crystal	space group	theory	total magnetic moment per formula unit [μB]
NaInSi₂O₆	C2/c, #15	hybrid DFT (HSE06)	0.00